Compound, Symmetry, System, Method, Remark, Result
TlPb2InF8, #10, -, DFT (r2SCAN), -, density of states effective mass for electrons 0.98 mₑ; CB effective density of states at 300 K 2.4e+19 cm⁻³; energy difference between the first and second conduction bands 0.87 eV; effective mass (holes) 4.6 mₑ; valence band DOS mass 7.2 mₑ; N_v at 300 K 4.8e+20 cm⁻³
YBi3Te6, P21/m, -, r2SCAN+rVV10 shifted to the HSE06 gap, -, refractive index at 55° from [001] at a wavelength of 589 nm 5.10; RI at 589 nm (along b) 5.23; index of refraction at 35° to the a-axis for a wavelength of 589 nm 6.28
Zr3Ni3PdAs4, #6, -, DFT (r2SCAN), -, closest Ni–As contact distance 2.38 Å; closest Pd–As contact distance 2.48 Å; closest Zr–As contact distance 2.61 Å
Ba2AgAl3, #8, -, DFT (r2SCAN), -, real dielectric function ε_1(633 nm) 2.6; imaginary part of the dielectric function at 633 nm 14
Imm2 Cu2SnTe3(010) on P21/m Pt6Si5(001), -, -, r2SCAN+rVV10, -, separation work 1.38 J m-2; shortest film–substrate distance 2.42 Å; work function of the film minus that of the substrate -0.700 eV
CdGaAsS, #160, at 300 K, DFT (r2SCAN), -, κ_L along a in a single 100 nm grain 7.4 W m⁻¹ K⁻¹; lattice thermal conductivity along the b axis within a single 100 nm grain 7.4 W m⁻¹ K⁻¹; intragrain lattice thermal conductivity along c for a grain size of 100 nm 4.8 W m⁻¹ K⁻¹
WRh2Ni, #38, -, PET-OMat-S (machine-learned potential), -, average volume per atom 13.6 Å³/atom
HfZrAl, #194, -, DFT (PBEsol), -, average volume per atom 19.6 Å³/atom
GeSb2Te4, #160, Te on the Ge site (TeGe), r2SCAN+rVV10 with HSE06 band edges, further charges may be stable, E(2+/0) - E_VBM 0.14 eV; E_CBM - E(2+/0) 0.26 eV
RbKTl2BrCl3, Pm, -, DFT (r2SCAN), -, computed E_g^dir 3.956 eV
W2Ga2Al7, #12, "(010)-oriented surface, 4.1 Å film", rMS-RPBEl, doubtful: it includes the strain energy of another functional's geometry, γ_surf 1.49 J m-2
SmMn2O5, #55, -, r2SCAN+U, -, B/G ratio 2.01; longitudinal wave velocity 6.82 km s⁻¹; transverse wave speed c_T 3.73 km s⁻¹; Debye sound velocity v_D 4.16 km s⁻¹; characteristic Debye temperature Θ 552 K; κ_min 1.6 W m⁻¹ K⁻¹
RhPdAs, P4/nmm, -, DFT (PBEsol), -, formation energy from the elements -0.46 eV atom⁻¹
Bi2ZnB2O7, #32, -, optB88-vdW, -, computed minimum direct band gap 2.69 eV
Ti3Te, I-4, "(110) surface, ending in Ti over Ti and Ti", DFT (r2SCAN), -, γ_surf 1.09 J m-2
MoNi3 on InAlP2(110), -, -, DFT (r2SCAN), -, interfacial energy 0.72 J m-2